DFT results

Ba4Cu11Te8S2 (Pm) by r²SCAN → unit cell volume 591.8 Å³, number of formula units Z 1
RuSi4P4 (P1) by r2SCAN+rVV10 → unit cell volume 150.5 Å³, number of atoms in the cell 9
NaLuS2 (sodium lutetium sulfide) (R-3m) by r²SCAN → unit cell volume (hexagonal axes, 12 atoms) 259.2 Å³
Cs2NbBr2I4 (C2/m) by r²SCAN → unit cell volume (Z = 2) 751.4 Å³